DFT (r2SCAN) run on Be2Ho2SiO7 (P-42_1m), 600 K finished: 3rd-order/2nd-order force ratio in percent for thermal displacements with classical statistics = 20, four-phonon scattering as a percentage of all scattering of heat-carrying phonons = 13, off-diagonal contribution to lattice thermal conductivity in percent = 22
DD-RSH-CAM run on ZrZnBi2O6 (R3), Zr-on-Zn antisite defect (ZrZn) (remark: further charges may be stable) finished: transition level (2+/0) above E_v = 3.62 eV, transition level (2+/0) below E_c = 1.22 eV